{"formula": "rhombohedral Na4Tl4Al6Si6O24BrF", "sg": "#146", "case": "(11-20) slab", "xc": "r2SCAN", "remark": "perhaps lowered by a distortion", "surface energy [J/m²]": 1.05}
{"formula": "orthorhombic LiO2", "sg": "#66", "case": "(110) slab", "xc": "r2SCAN", "surface energy [J/m²]": 0.26}
{"formula": "SrCu4S3", "sg": "Cmcm", "case": "(010) surface, ending in Sr over 2 S", "xc": "r2SCAN", "surface energy [J/m²]": 0.44}
{"formula": "Nb2IrSi2", "sg": "P4/mbm", "case": "(100) surface, 9.2 Å film", "xc": "PET-OMat-S (machine-learned potential)", "surface energy [J/m²]": 2.24}
{"formula": "orthorhombic OsTe2", "sg": "#58", "case": "(100) slab, 21.1 Å thick film", "xc": "MS-PBEl", "remark": "doubtful: it includes the strain energy of another functional's geometry", "surface energy [J/m²]": 1.67}
{"formula": "antiperovskite Er3AlC", "case": "(221) slab", "xc": "r2SCAN", "surface energy [J/m²]": 1.61}
{"formula": "orthorhombic RuTaO5", "sg": "#55", "case": "(120) slab", "xc": "r2SCAN", "remark": "may be polar", "surface energy [J/m²]": 0.90}
{"formula": "HfZn", "sg": "Pm-3m", "case": "(100) surface", "xc": "PBEsol", "surface energy [J/m²]": 2.11}